{"formula": "Ca₄MgAu", "sg": "F-43m", "xc": "DFT (r2SCAN)", "E above hull [meV atom⁻¹]": 0.0, "E_coh [eV atom⁻¹]": 2.61, "D(E_F) [per eV per atom]": 0.92, "bare Sommerfeld coefficient [mJ/(mol K²)]": 12.96, "mass density [g/cm3]": 3.24, "heat of formation with spin-orbit effects included [eV atom⁻¹]": -0.377}
{"formula": "Ni₂MnTi₃(PO₄)₆", "sg": "R3", "xc": "r2SCAN+U", "vibrational entropy at 50 K [J/(mol K)]": 32, "vibrational entropy at 100 K [J/(mol K)]": 130, "vibrational entropy at 200 K [J/(mol K)]": 364, "vibrational entropy at 298 K [J/(mol K)]": 572, "vibrational entropy at 600 K [J/(mol K)]": 1051, "vibrational entropy at 1000 K [J/(mol K)]": 1469}
{"formula": "ZrNb(PO₄)₃", "sg": "R3c", "xc": "DFT (r2SCAN)", "constant-volume heat capacity (Cv, 50 K) [J/(mol K)]": 44, "constant-volume heat capacity (Cv, 100 K) [J/(mol K)]": 112, "constant-volume heat capacity (Cv, 200 K) [J/(mol K)]": 211, "constant-volume heat capacity (Cv, 298 K) [J/(mol K)]": 274, "constant-volume heat capacity (Cv, 600 K) [J/(mol K)]": 364, "constant-volume heat capacity (Cv, 1000 K) [J/(mol K)]": 400}
{"formula": "MgRuGa", "sg": "I4mm", "xc": "DFT (r2SCAN)", "E above hull [meV atom⁻¹]": 37, "E_coh [eV atom⁻¹]": 3.87, "D(E_F) [per eV per atom]": 0.40, "bare Sommerfeld coefficient [mJ/(mol K²)]": 2.85, "mass density [g/cm3]": 7.05}